r2SCAN meta-GGA run on CoAl2Si (P212121) finished: magnetic moment = 0.00 μB per formula unit
r2SCAN meta-GGA run on cubic Ba7 O24 Rb1 Zr8 (Pm-3m) finished: magnetic moment = 0.00 μB per formula unit
r2SCAN meta-GGA run on cubic Co1 Cs1 F4 Li1 (F-43m) finished: magnetic moment = 3.00 μB per formula unit
r2SCAN meta-GGA run on orthorhombic Ag1 Al1 Sr1 (Pnnm) finished: magnetic moment = 0.00 μB per formula unit
r2SCAN+rVV10 run on Li3NdOTeSe (P4/nmm) (remark: 4f moments left out) finished: magnetic moment = 0.00 μB per formula unit
r2SCAN+rVV10 run on Ti3SiN (Cmcm) finished: magnetic moment = 0.00 μB per formula unit
r2SCAN+U run on HgMnTeO6 (P312) finished: magnetic moment = 3.00 μB per formula unit
r2SCAN meta-GGA run on rhombohedral C4 Nb3 W1 (R-3m) finished: magnetic moment = 0.00 μB per formula unit
r2SCAN+D4 run on rhombohedral Ac4 Cl1 Ir2 (R-3m) finished: magnetic moment = 0.00 μB per formula unit
HSE06 hybrid DFT run on monoclinic C1 Pd2 Y6 (P21/c) finished: magnetic moment = 0.00 μB per formula unit
PBEsol+SOC run on rhombohedral Al4 Co3 Pt1 (R3) (remark: another spin order may be lower) finished: magnetic moment = 0.83 μB per formula unit
r2SCAN+rVV10 run on orthorhombic P3 Tc1 (Pnma) finished: magnetic moment = 0.00 μB per formula unit
PBE+U run on tetragonal As2 Ba1 Mn2 (I4/mmm) (remark: in its own antiferromagnetic order) finished: magnetic moment = 0.00 μB per formula unit
r2SCAN meta-GGA run on tetragonal Ag1 Cr1 Ti2 (P4/mmm) finished: magnetic moment = 1.0 μB per formula unit
r2SCAN+D4 run on orthorhombic Ag2 O4 Se1 (Fddd) finished: magnetic moment = 0.00 μB per formula unit
r2SCAN+U run on Rh2O3(II)-type Fe2O3 finished: magnetic moment = 0.00 μB per formula unit